Task: estimate the r2SCAN, quasi-harmonic to first order, at constant pressure, with the electrons' part, if any result for BaSc2Si3O10 [P21/m].
Answer: C_p(300 K) from r2SCAN 272 J/(mol K)

Task: estimate the PBEsol, harmonic result for orthorhombic ordered Hf₀.₅Zr₀.₂₅Ti₀.₂₅H [#65] (element: H).
Answer: edge ratio ν_high/ν_low of the lowest-frequency vibrational band gap calculated with PBEsol (1 if no gap opens) 4.16, E_ZPE from PBEsol phonons 133.0 meV atom⁻¹, phonon entropy at 298 K calculated with the PBEsol functional 38.8 J/(mol K), PBEsol hydrogen phonon band center 1289 cm-1 and average force constant of the H atoms from DFT-PBEsol 99 N/m